r2SCAN+rVV10 run on CeBiNSe2 (P4/nmm) finished: Bi 6p PDOS per atom integrated over occupied states = 2.0, occupied Bi 6p band center relative to the valence band maximum = -3.50 eV, N 2p PDOS per atom integrated over occupied states = 3.7, occupied N 2p band center relative to the valence band maximum = -1.79 eV, Se 4p PDOS per atom integrated over occupied states = 4.5, occupied Se 4p band center relative to the valence band maximum = -2.25 eV